DFT results

Task: estimate the Tersoff (force field) result for GeSi₃ (space group #26).
Answer: cell volume V 165.1 Å³ and number of formula units Z 2

Task: estimate the r2SCAN result for Ni₇ZnP₂ (space group #139).
Answer: cell volume V (Z = 2) 227.6 Å³

Task: estimate the PBE0 result for hashemite (BaCrO₄).
Answer: unit cell volume (Z = 4) 373.7 Å³

Q: What does MACE-MPA-0 (machine-learned potential) give for tetragonal KNbO₃?
A: The unit-cell volume (5 atoms) is 68.71 Å³ and the volume per atom is 13.74 Å³.

Q: What does r2SCAN give for SrCo₂S₂ (space group #139)?
A: The conventional cell volume is 170.0 Å³ and the number of formula units Z is 2.

Q: What does PBEsol give for BaLaIn4 (space group P6/mmm)?
A: The cell volume (Z = 1) is 179.4 Å³.

Q: What does r2SCAN+rVV10 give for Hg₃AlAsSF₄ (space group #156)?
A: The unit cell volume (Z = 1) is 187.4 Å³.

Task: estimate the PBEsol result for AlTaO4 (space group Cmc21).
Answer: volume of the unit cell (24 atoms) 284.8 Å³

Task: estimate the PBEsol result for TiNbSi₄ (space group #11).
Answer: unit cell volume (12 atoms) 171.7 Å³

Q: What does PBE+U give for Sr₂TiSnO₆ (space group #225)?
A: The volume of the unit cell (Z = 4) is 524.1 Å³.

Task: estimate the PET-OMat-S (machine-learned potential) result for CSi₁₃ (space group #160).
Answer: unit cell volume (hexagonal axes) 796.8 Å³, number of atoms in the cell 42 and volume per atom 18.97 Å³

Q: What does PBEsol give for PbGe₂H₆ (space group #12)?
A: The conventional cell volume is 216.4 Å³ and the number of atoms in the cell is 18.

Task: estimate the r2SCAN result for K₄Zn₅Mo₆O₂₅ (space group #146).
Answer: unit cell volume (hexagonal axes, Z = 3) 2111 Å³ and volume per atom 17.59 Å³

Task: estimate the HISS result for Ga₄BP₅ (space group #82).
Answer: unit cell volume (Z = 2) 359.1 Å³

Q: What does r2SCAN give for CrFe₁₄Ga (space group #65)?
A: The volume of the unit cell is 381.8 Å³ and the number of atoms in the cell is 32.

Q: What does HSEsol give for Li2GaAlS4 (space group I-4)?
A: The cell volume V is 312.6 Å³, the number of formula units Z is 2 and the volume per atom is 19.54 Å³.

Q: What does vdW-DF give for Al₂Se₃ (space group #156)?
A: The unit cell volume is 127.2 Å³ and the number of formula units Z is 1.

Task: estimate the rev-vdW-DF2 result for CdCrO₂ (space group #123) (remark: not the ground state).
Answer: volume of the conventional unit cell (Z = 1) 48.54 Å³

Q: What does r2SCAN give for SiGe₂ (space group #20)?
A: The volume of the conventional unit cell is 478.1 Å³ and the number of atoms in the cell is 24.

Task: estimate the r2SCAN result for ZnGeAsP (space group #24).
Answer: unit cell volume 338.9 Å³ and number of formula units Z 4

Q: What does SevenNet-l3i5 (machine-learned potential) give for CaLiZrIn (space group F-43m)?
A: The volume of the unit cell is 388.2 Å³ and the number of atoms in the cell is 16.

Task: estimate the r2SCAN result for HfMoCN (space group P3m1).
Answer: cell volume V (4 atoms) 44.63 Å³

Q: What does r2SCAN give for Cu₂SiSe₃ (space group #9)?
A: The conventional cell volume (Z = 4) is 496.6 Å³ and the volume per atom is 20.69 Å³.

Q: What does r2SCAN+U+rVV10 give for WBrCl₂ (space group #15)?
A: The conventional cell volume (16 atoms) is 381.4 Å³ and the volume per atom is 23.84 Å³.